First-principles data

[r2SCAN meta-GGA] CaLaSiI3 (P-3m1): unit cell volume = 440.8 Å³, number of formula units Z = 2, volume per atom = 36.73 Å³